{"formula": "A-site-ordered Mn₂PrBaO₆", "xc": "r2SCAN+U", "colour CIELAB (L*)": 45, "colour CIELAB (a*)": 12, "colour CIELAB (b*)": 19, "colour CIELAB (C*)": 23}
{"formula": "Ti₆GeBi₂", "sg": "#189", "xc": "r2SCAN", "colour CIELAB (L*)": 73, "colour CIELAB (a*)": 5, "colour CIELAB (b*)": 1, "colour CIELAB (C*)": 5}